First-principles data

cesium copper cadmium oxide (CsCuCdO2) [P2/c, monoclinic] by r2SCAN => electric field gradient (EFG) Vzz at cesium nuclei -7.57 ×10²¹ V/m², η of the EFG at Cs 0.96, abs(CQ) for Cs 0.628 MHz, highest-frequency Cs NQR line 0.121 MHz, electric field gradient (EFG) Vzz at copper nuclei -9.98 ×10²¹ V/m², η of the EFG at Cu 0.22
strontium nickel gallium germanide (SrNiGaGe2) [I-4m2, tetragonal] by r2SCAN => Ni 3d PDOS per atom integrated over occupied states 9.0, occupied Ni 3d band centre relative to EF -1.66 eV, Ga 4s PDOS per atom integrated over occupied states 1.0, occupied Ga 4s band centre relative to EF -7.84 eV, Ga 4p PDOS per atom integrated over occupied states 2.3, occupied Ga 4p band centre relative to EF -4.72 eV
calcium cadmium oxide (Ca9CdO10) [C2/m, monoclinic], O self-interstitial by r2SCAN with HSE06 band edges => unpaired electron count at charge +1 1, unpaired electron count at charge 0 0.00, unpaired electron count at charge -2 0.00
CsRbCa2P2 [P4mm] by PET-MAD-S 1.6 (machine-learned potential) => Hill-averaged shear modulus GH 10.47 GPa, Hill-averaged Young's modulus 27.35 GPa, c11 52.52 GPa, c12 5.77 GPa, c13 18.08 GPa, c33 27.15 GPa